r2SCAN run on AcSc15Te16 (#164) finished: unit cell volume (32 atoms) = 850.9 Å³
r2SCAN run on BaAg2 (#191) finished: unit cell volume = 89.25 Å³, number of atoms in the cell = 3, volume per atom = 29.75 Å³
PBEsol run on MgCdPb2P4 (#82) finished: unit cell volume = 421.7 Å³, number of formula units Z = 2, volume per atom = 26.36 Å³
r2SCAN run on Ca4AuSb3 (#122) finished: unit cell volume = 917.4 Å³, number of formula units Z = 4, volume per atom = 28.67 Å³
r2SCAN run on Ag2VPO6 (#12) finished: unit cell volume (40 atoms) = 486.8 Å³, volume per atom = 12.17 Å³
PBEsol run on AgAuAl2O4 (#187) finished: unit cell volume = 88.31 Å³, number of atoms in the cell = 8
MACE-MPA-0+D3(BJ) (machine-learned potential) run on BaAl2SnO6 (#155) finished: unit cell volume (hexagonal axes, 30 atoms) = 340.7 Å³
HSE06 run on Rb2Ra2SO2 (#12) finished: unit cell volume = 455.1 Å³, number of formula units Z = 2
PBE run on MoSi2 (#225) finished: unit cell volume = 201.4 Å³, number of atoms in the cell = 12
r2SCAN run on Tl3BSe3 (#11) finished: unit cell volume = 401.0 Å³, number of formula units Z = 2
r2SCAN run on NaNdCu2F8 (#97) finished: unit cell volume (Z = 2) = 309.8 Å³
PBE run on WP (#225) finished: unit cell volume (8 atoms) = 122.4 Å³, volume per atom = 15.31 Å³